The (100) surface of Mg3HgS4 (space group P-43m) was studied in r²SCAN, where its surface energy σ equals 0.68 J m⁻².
Within HSE06 + SOC, valence-band holes in Ag2AlF7Zn weberite (remark: The holes are so heavy that they may hop rather than move in bands, which the calculation assumes) is found to have a S (300 K, doping 1e+18 cm⁻³) of 803 μV/K, a S (300 K, doping 1e+19 cm⁻³) of 604 μV/K, a S (300 K, doping 1e+20 cm⁻³) of 406 μV/K and a S (300 K, doping 1e+21 cm⁻³) of 208 μV/K.
Within r2SCAN+U, CCe3Cl5 (space group C2/c) is found to have a mean Bader basin volume V_Bader of Ce of 21.4 Å3, a mean Bader basin volume V_Bader of C of 21.3 Å3 and a mean Bader basin volume V_Bader of Cl of 31.0 Å3.
Within HSE06 + SOC, valence-band holes in Al2SSi (space group I-42d) is found to have a S (600 K, doping 1e+18 cm⁻³) of 746 μV/K, a S (600 K, doping 1e+19 cm⁻³) of 548 μV/K, a S (600 K, doping 1e+20 cm⁻³) of 354 μV/K and a S (600 K, doping 1e+21 cm⁻³) of 185 μV/K.
Within r²SCAN, S2Sn (space group Fd-3m) (at 600 K) is found to have a percentage ratio of third-order to harmonic forces under classical thermal sampling of 22, a percentage of the inverse lifetime of heat-carrying phonons due to four-phonon collisions of 7 and a coherences' conductivity κC as a percentage of total lattice thermal conductivity of 10.
Within r²SCAN, MgSbF5 (space group P21/c) is found to have an avg. on-site spring constant k of Mg of 172 N/m, an avg. on-site spring constant k of Sb of 293 N/m and an avg. on-site spring constant k of F of 106 N/m.
Within r2SCAN + SOC, holes in C6H12MgO14P2 (space group P-1) (remark: The holes are so heavy that they may hop rather than move in bands, which the calculation assumes) is found to have a S (600 K, doping 1e+18 cm⁻³) of 776 μV/K, a S (600 K, doping 1e+19 cm⁻³) of 578 μV/K, a S (600 K, doping 1e+20 cm⁻³) of 380 μV/K and a S (600 K, doping 1e+21 cm⁻³) of 180 μV/K.
Within r2SCAN+rVV10, Ag2Rb2S3TeZr (space group P1) is found to have a formation energy of -1.11 eV per atom.
BaO5PdTb2 (space group P4/mbm) (at 600 K) was studied in r²SCAN, where its κph equals 1.9 W/m-K, its phonon thermal conductivity of the isotopically pure crystal equals 1.9 W/m-K, its lattice thermal conductivity at a grain size of 100 nm equals 1.7 W/m-K, its lattice thermal diffusivity (D_lat) equals 0.67 mm²/s, its CV equals 2.82 MJ/(m³ K) and its mode-heat-capacity-weighted average anharmonic linewidth as a percentage of frequency equals 6.7.
Ti9C4O2 (space group P-3c1) was studied in r²SCAN, where its O-site Vzz equals -0.64 ×10²¹ V/m², its electric field gradient asymmetry η at the oxygen nucleus equals 0.00, its magnitude of the O quadrupole coupling constant equals 0.398 MHz and its highest O NQR frequency equals 0.119 MHz.
Within r²SCAN, MgBeSi2As4 (space group I-4) (-3% biaxial strain in the (001) plane) is found to have a hole eff. mass (directional harmonic avg.) of 0.269 m0, a strain-induced change in total energy of 14.61 meV/atom and a mean in-plane stress σ∥ (positive = tensile) of -3.817 GPa.
SrCaI4 (space group P2/m) (+2% biaxial strain in the (100) plane, other dimensions held) was studied in rVV10, where its calculated minimum direct band gap equals 3.279 eV.
Within r²SCAN, Pd4GeSi (space group P4/mmm) is found to have a Hill shear modulus of 52.39 GPa, a polycrystalline Young's modulus (Hill) of 141.8 GPa, an elastic stiffness c11 of 219.0 GPa, an elastic stiffness c12 of 158.3 GPa, an elastic stiffness c13 of 124.0 GPa and an elastic stiffness c33 of 207.9 GPa.
Within r²SCAN, Mg2PtRh (space group P4/mmm) is found to have a real permittivity ε′ at 633 nm of -10 and an imaginary permittivity ε″ at 633 nm of 17.
Within r2SCAN+U+rVV10, Cl3MoS (space group C2/c) is found to have an average Mo Bader charge of 1.75 e, an average S Bader charge of -0.14 e and an average Cl Bader charge of -0.54 e.
Within r²SCAN, ordered Ge0.25Si0.75 (space group P-4m2) is found to have a B0 of 91 GPa.